DFT results

When Ti2TaAl9 (space group #12) is calculated with r2SCAN meta-GGA, the volume of the unit cell is 375.5 Å³, the number of formula units Z is 2 and the volume per atom is 15.65 Å³. When ordered GaSb0.25As0.25P0.5 (space group #7) is calculated with r2SCAN+rVV10, the volume of the unit cell (16 atoms) is 360.5 Å³ and the volume per atom is 22.53 Å³. When Pb4CdTe2Se3 (space group #8) is calculated with DFT (PBEsol), the volume of the unit cell is 590.1 Å³ and the number of formula units Z is 2. We ran r2SCAN+rVV10 on Pd3Au2 (space group #12) and found that its volume of the unit cell is 156.8 Å³ and its number of atoms in the cell is 10.